compound, space group, method, remark, energy of formation [eV per atom]
BaSr2Mg3, P4/mmm, r2SCAN meta-GGA, -, 0.0
hexagonal AlPtPd, "P63/mmc, #194", r2SCAN meta-GGA, -, -0.8
tetragonal Hf2GeAs3, "P-4m2, #115", r2SCAN meta-GGA, -, -0.8
triclinic TiK2CsBr6, "P1, #1", r²SCAN+U+rVV10, -, -1.7
NiAl2Cr3S8, R3m, r2SCAN meta-GGA, -, -1.1
tetragonal Ni5GeSi, "P4/mmm, #123", HSE06 hybrid DFT, -, -0.4
tetragonal CuRbCs4O2Te, "P4/mmm, #123", r²SCAN+D4, doubtful: it includes the strain energy of another functional's geometry, -1.2
hexagonal Pt2SrP, "P6222, #180", r2SCAN meta-GGA, -, -1.1
cubic Co3Cr3C, "Fd-3m, #227", r2SCAN meta-GGA, -, 0.1
orthorhombic MgSrBa, "Pnma, #62", r2SCAN meta-GGA, -, 0.0
orthorhombic Ga3Rh2Sc, "Cmcm, #63", r2SCAN meta-GGA, -, -0.7
monoclinic Th2C2As, "C2/c, #15", r2SCAN meta-GGA, -, -0.9